Simulation summary

| crystal | space group | theory | remark | result | observed |
|---|---|---|---|---|---|
| K2RuO5H2 | P212121, no. 19 | r2SCAN meta-GGA | - | hull distance 0.0 meV/atom; atomisation energy per atom 4.07 eV per atom; theoretical density 3.10 g/cm^3 | - |
| AuYO2 | R-3m, no. 166 | r2SCAN meta-GGA | - | hull distance 60 meV/atom; atomisation energy per atom 5.75 eV per atom; theoretical density 8.00 g/cm^3; ΔEf with SOC -2.435 eV per atom | - |
| C14H10O5 | P-1, no. 2 | r²SCAN+rVV10 | - | hull distance 205 meV/atom; atomisation energy per atom 5.37 eV per atom; theoretical density 1.59 g/cm^3 | - |
| Pd2CaNa2O6 | C2/m, no. 12 | r2SCAN meta-GGA | - | hull distance 44 meV/atom; atomisation energy per atom 4.09 eV per atom; theoretical density 4.74 g/cm^3 | - |
| PtCu2Ho2Ba3O10 | C2/m, no. 12 | r²SCAN+U | 4f levels left out | hull distance 0.0 meV/atom; theoretical density 7.92 g/cm^3; net magnetic moment excluding 4f moments 0.00 μB per formula unit; ΔEf with SOC -2.512 eV per atom | - |
| NpU2O6 | P-3m1, no. 164 | r²SCAN+U | - | hull distance 11 meV/atom; theoretical density 10.97 g/cm^3 | - |
| Np2UCs2S6 | C2/m, no. 12 | r²SCAN+rVV10 | - | hull distance 2 meV/atom; atomisation energy per atom 5.17 eV per atom; theoretical density 5.45 g/cm^3; ΔEf with SOC -1.875 eV per atom | - |
| 27H-carborundum | P3m1, no. 156 | r2SCAN meta-GGA | - | hull distance 0.0 meV/atom; atomisation energy per atom 6.44 eV per atom; theoretical density 3.22 g/cm^3 | SiC (4-layer polytype, P63mc): density 3.18 g/cm³ (ceramic, sintered, mixed 4H/6H, powder with 0.38 wt% O); SiC (phase not stated): cohesive energy 294.9 kcal/mol |